Computed values

compound  space group  functional  remark  result
monoclinic potassium chlorate  -  DFT (PBE)  -  cell volume V 189.3 Å³; number of atoms in the cell 10
BaMg₂Bi₂  P3̄m1  DFT (PBE)  -  cell volume V (Z = 1) 174.9 Å³; volume per atom 34.99 Å³
BaSrMg4Sb4  P-3m1  DFT (PBE)  -  cell volume V 319.2 Å³; number of formula units Z 1; volume per atom 31.92 Å³
SrMoW5S8  P1  DFT (r2SCAN)  doubtful: the cells may differ in a second way, such as a distortion that only some of them made, so their differences needn't come from the stated change  cell volume V (Z = 1) 290.7 Å³
Sn₄O₂IBrF₂  Pmna  MS2  -  cell volume V 425.2 Å³; number of atoms in the cell 20
AgCuI₂  P2₁/m  PBE+D3(BJ)  -  cell volume V (8 atoms) 221.1 Å³; volume per atom 27.64 Å³
BaAl₂S₄ (barium thioaluminate)  Cccm  vdW-DF2  -  cell volume V (Z = 4) 774.8 Å³
Ga2PSb  P-4m2  DFT (PBEsol)  -  cell volume V (4 atoms) 96.26 Å³